Computed values

| Formula | Space group | System | Theory | Result | experiment |
|---|---|---|---|---|---|
| Pt3Rh | Pm-3m | - | PET-OMAD-S (machine-learned potential) | frequency of the lowest Γ-point optical mode (negative values denote imaginary frequencies) 134.5 1/cm | - |
| MoSe2(0001) (P63/mmc)/Cu2CdGeSe4(001) (I-42m) interface | - | - | r²SCAN+rVV10 with HSE06 band edges | valence band offset (MoSe2 relative to Cu2CdGeSe4) -0.466 eV; conduction band offset (MoSe2 relative to Cu2CdGeSe4) 0.108 eV | - |
| Tl2CdGeTe4 | I-42m | - | HSE06 | calculated smallest direct gap 0.76 eV | - |
| Ti6SnBi | Amm2 | - | r²SCAN | shortest Ti–Ti distance 2.69 Å; minimum Ti–Bi interatomic distance 2.87 Å; minimum Ti–Sn interatomic distance 2.87 Å | - |
| YInSe2 | R3m | - | r²SCAN+rVV10 | calculated band gap Eg 0.71 eV | - |
| C54 TiGe2 | - | +1% (001) biaxial strain | LDA | frequency of the lowest Γ-point optical mode (negative values denote imaginary frequencies) 87.62 1/cm | - |
| Na2CoGeO4 | Pc | - | r²SCAN+U | density ρ 3.75 g/cc; formation energy with respect to competing phases -14 meV per atom | - |
| ZnSi2As2 | I41/amd | - | r²SCAN+rVV10 | formation energy from the elements -0.17 eV/atom | - |
| KCaAsI6 | P312 | - | r²SCAN+rVV10 | formation energy relative to the convex hull 53 meV per atom; atomisation energy per atom 2.69 eV/atom; density ρ 4.01 g/cc; SOC-corrected formation energy -1.021 eV/atom | - |
| RbMnSb | P4/nmm | calculated at 300 K | r²SCAN+rVV10 | 50% thermal conductivity accumulation frequency 43 1/cm; 90% thermal conductivity accumulation frequency 86 1/cm | - |
| C10H17Cl4N3V | P-1 | - | r²SCAN+rVV10 | ⟨q_Bader⟩(N) -1.16 e; ⟨q_Bader⟩(H) 0.09 e; ⟨q_Bader⟩(V) 1.86 e; ⟨q_Bader⟩(C) 0.19 e; ⟨q_Bader⟩(Cl) -0.46 e | - |
| Ti2Co2Ir2ZnIn | P-4m2 | 193Ir Mössbauer spectrum | r²SCAN | δIS (Ir, rel. to Ir metal) 0.76 mm/s | - |
| ZrRhB4 | Pbam | - | r²SCAN | R(450 nm) 46 %; R(550 nm) 49 %; R(633 nm) 47 %; R(650 nm) 48 % | - |
| InAlCl4 | Pnma | (001) facet, terminated by 2 Cl, with In, Al and Cl beneath | r²SCAN+rVV10 | calculated band gap at the surface 4.24 eV | - |
| KV2O4(SeO3) | Pnma | - | r²SCAN+U | mean Bader atomic volume of potassium 20.7 Å3; mean Bader atomic volume of vanadium 7.5 Å3; mean Bader atomic volume of selenium 15.7 Å3; mean Bader atomic volume of oxygen 16.6 Å3 | - |
| Sc8P3NS3 | R-3m | - | r²SCAN | plasma frequency 2.93 eV; root-mean-square Fermi velocity 3.26 ×10⁵ m/s; ρλ 20.6 ×10⁻¹⁶ Ω m²; minimum plasma frequency 2.72 eV; largest intraband plasma frequency 3.03 eV; ρ0λ along the best axis 19.5 ×10⁻¹⁶ Ω m² | - |
| calcite CaCO3 | - | - | HSE06 | high-frequency dielectric constant ε∞ 2.54; n 1.59; optical anisotropy Δn 0.164; electronic zero-frequency reflectivity R(0) 0.052; electronic part of the polarisability (αel) 4.97 Å³ per formula unit | electronic permittivity = 2.683 (calcite, in the basal plane, extrapolated from visible refractive index, refractive index dispersion), refractive index = 1.6 (powder, chalk), size of the birefringence = 0.172 (chalk pigment) |
| Cu3AgZn4 | P4/mmm | - | r²SCAN | bulk elastic modulus 127 GPa | - |
| ScPdZn4 | F-43m | - | r²SCAN | saturation magnetic polarisation Js 0.057 T; spin polarization P at the Fermi energy 21 % | - |
| single-layer MoTe2 contacted by Mg(10-10) | - | - | r²SCAN+rVV10 | ideal work of separation (unrelaxed) 0.517 J/m^2; interface distance d 2.88 Å; contact work function 3.79 eV | - |
| V5Si | Cmmm | - | r²SCAN | electronic DOS in a window of about ±0.2 eV centered on the Fermi energy 0.841 states/eV per atom | - |
| CoRhIr6 | P4/mmm | - | r²SCAN | single-crystal elastic constant C11 548 GPa; single-crystal elastic constant C12 231 GPa; single-crystal elastic constant C13 232 GPa; single-crystal elastic constant C33 547 GPa; single-crystal elastic constant C44 246 GPa; single-crystal elastic constant C66 244 GPa | - |
| KAuNpSe3 | Cmcm | - | r²SCAN+rVV10 | magnetization M 0.50 Bohr magnetons per atom | - |
| ZnMnF6 | P-31c | - | r²SCAN+U | atomic volume 11.4 Å³/atom | - |